SCAN gives NbPdGe [P-6m2, No. 187] a conventional cell volume (3 atoms) of 46.78 Å³.

B3LYP gives calcite calcium carbonate [R-3c, No. 167] a conventional cell volume (hexagonal axes) of 378.6 Å³ and a number of formula units Z of 6.

DFT (LDA) predicts that NaSr2LaSe4 [P2/m] has a conventional cell volume of 221.4 Å³ and a number of atoms in the cell of 8.

PET-OMat-S+D3(BJ) (machine-learned potential) predicts that Ga4Se3S [R3m, No. 160] has a conventional cell volume (hexagonal axes) of 569.9 Å³, a number of formula units Z of 3 and a volume per atom of 23.74 Å³.

DFT-PBEsol predicts that MoPt [Pmma, No. 51] has a conventional cell volume of 59.50 Å³ and a number of atoms in the cell of 4.

SevenNet-l3i5 (machine-learned potential) predicts that Ge4Si [C2/m, No. 12] has a conventional cell volume of 459.7 Å³, a number of formula units Z of 4 and a volume per atom of 22.98 Å³.

hybrid DFT (HSE06) predicts that Cu2TiO3 [C2/m, No. 12] has a conventional cell volume (Z = 4) of 302.6 Å³.

DFT-PBEsol predicts that Y2SiWO8 [I-4, No. 82] has a conventional cell volume of 275.3 Å³, a number of formula units Z of 2 and a volume per atom of 11.47 Å³.

DFT (r2SCAN) gives Ni3Ru2Ir4 [C2/m, No. 12] a conventional cell volume (Z = 2) of 232.2 Å³.

DFT (r2SCAN) gives B2 RuAl [Pm-3m] a conventional cell volume of 26.50 Å³, a number of formula units Z of 1 and a volume per atom of 13.25 Å³.

DFT (LDA) predicts that cubic zirconium oxysulfide has a conventional cell volume of 177.3 Å³ and a number of atoms in the cell of 12.

MACE-MPA-0+D3(BJ) (machine-learned potential) gives tetragonal perovskite barium titanate a conventional cell volume of 65.19 Å³ and a number of atoms in the cell of 5.

r²SCAN+rVV10 gives PbSe3 [P21/m] a conventional cell volume of 236.2 Å³, a number of atoms in the cell of 8 and a volume per atom of 29.52 Å³.

AM05 gives Fe2MnGa [Fm-3m] a conventional cell volume of 175.8 Å³, a number of formula units Z of 4 and a volume per atom of 10.99 Å³.

MACE-MPA-0 (machine-learned potential) gives body-centered cubic gold a conventional cell volume of 36.42 Å³ and a number of atoms in the cell of 2.

DFT (r2SCAN) predicts that K3Fe4S6 [C2/m, No. 12] has a conventional cell volume (Z = 2) of 585.8 Å³.

DFT-PBEsol predicts that LuGaO3 [C2/m, No. 12] has a conventional cell volume of 257.5 Å³ and a number of formula units Z of 4.

SevenNet-l3i5+D3(BJ) (machine-learned potential) predicts that Mg2GeSiO6 [Cc, No. 9] has a conventional cell volume of 456.9 Å³, a number of formula units Z of 4 and a volume per atom of 11.42 Å³.

DFT-PBEsol gives spinel cadmium thioaluminate [Fd-3m, No. 227] a conventional cell volume (56 atoms) of 1078 Å³.

DFT-PBEsol predicts that WRhAl [P3112, No. 151] has a conventional cell volume of 129.9 Å³ and a number of atoms in the cell of 9.

DFT (r2SCAN) predicts that YRuO4 [P21/c, No. 14] has a conventional cell volume (24 atoms) of 287.0 Å³.

vdW-DF2 predicts that SrCa2NSb [P4/mmm, No. 123] has a conventional cell volume (5 atoms) of 129.8 Å³.

r²SCAN+U gives KCu3Mg2Ru2O12 [Pn-3] a conventional cell volume (Z = 2) of 410.4 Å³.

DFT (LDA) gives B3N2As [C2/m, No. 12] a conventional cell volume (24 atoms) of 231.4 Å³ and a volume per atom of 9.640 Å³.

WC gives NaLuSb2O6 [R3, No. 146] (remark: doubtful: it relaxed to a cell whose proportions differ from the given one's by over 8%) a conventional cell volume (hexagonal axes, 30 atoms) of 418.8 Å³ and a volume per atom of 13.96 Å³.

rev-vdW-DF2 gives Ti3S2Se2Te2 [P3m1] a conventional cell volume (9 atoms) of 206.5 Å³ and a volume per atom of 22.95 Å³.

DFT (r2SCAN) gives Mg3In2N4 [P-3m1, No. 164] a conventional cell volume (9 atoms) of 118.3 Å³.

DFT (r2SCAN) gives Au2ZnIn [P4mm, No. 99] a conventional cell volume (Z = 1) of 73.84 Å³.

MACE-MPA-0 (machine-learned potential) predicts that Ti2NiAl3 [R-3m, No. 166] has a conventional cell volume (hexagonal axes, 18 atoms) of 266.5 Å³.

hybrid DFT (HSE06) predicts that MgHfNi4 [F-43m, No. 216] has a conventional cell volume (Z = 4) of 312.3 Å³.

SevenNet-0 (machine-learned potential) predicts that alpha-quartz-type beryllium fluoride has a conventional cell volume (Z = 3) of 108.9 Å³.

PET-OMat-S (machine-learned potential) gives La2YSb2 [P4/mbm, No. 127] a conventional cell volume (10 atoms) of 316.7 Å³.